Computed values

C4H5ON2Br (P-1) / r²SCAN+rVV10 / elastic tensor component C24: -0.5 GPa / elastic tensor component C25: 0.8 GPa / elastic tensor component C26: -4.9 GPa / elastic tensor component C34: -1.1 GPa / elastic tensor component C35: -1.3 GPa / elastic tensor component C36: 0.3 GPa
C6H5O3PSn (Cc) / r²SCAN+rVV10 and r²SCAN / elastic tensor component C11: 39.5 GPa / elastic tensor component C12: 12.3 GPa / elastic tensor component C13: 15.5 GPa / elastic tensor component C22: 10.2 GPa / elastic tensor component C23: 7.9 GPa / elastic tensor component C33: 26.2 GPa
Sr2CuO2Cl2 (I4/mmm) / r²SCAN / elastic tensor component C11: 152 GPa / elastic tensor component C12: 68.9 GPa / elastic tensor component C13: 33.3 GPa / elastic tensor component C33: 58.1 GPa / elastic tensor component C44: 32.4 GPa / elastic tensor component C66: 70.5 GPa
Y2ZnPtO6 (P21/c) / r²SCAN / elastic tensor component C44: 86.1 GPa / elastic tensor component C55: 53.7 GPa / elastic tensor component C66: 71.1 GPa / elastic tensor component C15: -5.9 GPa / elastic tensor component C25: -5.9 GPa / elastic tensor component C35: 14.7 GPa
CrW2TeO12 (P1) / r²SCAN / elastic tensor component C24: -27.7 GPa / elastic tensor component C25: -0.7 GPa / elastic tensor component C26: 0.9 GPa / elastic tensor component C34: -21.8 GPa / elastic tensor component C35: 2.3 GPa / elastic tensor component C36: 1.5 GPa
LaMnN2 (Pmmn) / r²SCAN / elastic tensor component C44: 98.1 GPa / elastic tensor component C55: 69.0 GPa / elastic tensor component C66: 114 GPa
Co3Ni4Rh (C2/m) / r²SCAN / elastic tensor component C46: -2.9 GPa
Ba3In2(PO4)4 (P2_1/c) / r²SCAN / elastic tensor component C11: 56.4 GPa / elastic tensor component C12: 39.4 GPa / elastic tensor component C13: 49.3 GPa / elastic tensor component C22: 100 GPa / elastic tensor component C23: 32.3 GPa / elastic tensor component C33: 169 GPa
Ni2HfGeO6 (R3) / r²SCAN+U / elastic tensor component C15: -13.5 GPa
CsK2Fe3(P2O7)2Cl (P-1) / r²SCAN+U / elastic tensor component C11: 120 GPa / elastic tensor component C12: 21.8 GPa / elastic tensor component C13: 28.1 GPa / elastic tensor component C22: 85.2 GPa / elastic tensor component C23: 17.9 GPa / elastic tensor component C33: 83.5 GPa
Ru5RhAl6 (Cmmm) / r²SCAN / elastic tensor component C44: 134 GPa / elastic tensor component C55: 133 GPa / elastic tensor component C66: 100 GPa
Y2RhGa2 (C2/m) / r²SCAN / elastic tensor component C46: 0.3 GPa
Au2ZnBi (P21/m) / r²SCAN / elastic tensor component C11: 128 GPa / elastic tensor component C12: 90.9 GPa / elastic tensor component C13: 72.4 GPa / elastic tensor component C22: 132 GPa / elastic tensor component C23: 70.4 GPa / elastic tensor component C33: 103 GPa
TiNi6Al5 (Immm) / r²SCAN / elastic tensor component C11: 312 GPa / elastic tensor component C12: 149 GPa / elastic tensor component C13: 68.8 GPa / elastic tensor component C22: 231 GPa / elastic tensor component C23: 148 GPa / elastic tensor component C33: 311 GPa
CoBiSb (Pmn2_1) / r²SCAN / elastic tensor component C11: 122 GPa / elastic tensor component C12: 95.5 GPa / elastic tensor component C13: 42.1 GPa / elastic tensor component C22: 156 GPa / elastic tensor component C23: 54.7 GPa / elastic tensor component C33: 212 GPa
KCr3S5 (C2/m) / r²SCAN / elastic tensor component C46: -1.8 GPa
ZnInGaO4 (Cmcm) / r²SCAN / elastic tensor component C44: 77.6 GPa / elastic tensor component C55: 27.3 GPa / elastic tensor component C66: 50.5 GPa
orthorhombic Bi2SiO5 (Cmc2_1) / r²SCAN / elastic tensor component C11: 128 GPa / elastic tensor component C12: 62.7 GPa / elastic tensor component C13: 24.8 GPa / elastic tensor component C22: 149 GPa / elastic tensor component C23: 27.4 GPa / elastic tensor component C33: 167 GPa
GaWMoO6 (Pc) / r²SCAN+U and HSE06 / elastic tensor component C11: 314 GPa / elastic tensor component C12: 210 GPa / elastic tensor component C13: 182 GPa / elastic tensor component C22: 312 GPa / elastic tensor component C23: 182 GPa / elastic tensor component C33: 404 GPa
CaNi6In6 (Immm) / r²SCAN / elastic tensor component C44: 39.7 GPa / elastic tensor component C55: 55.4 GPa / elastic tensor component C66: 41.4 GPa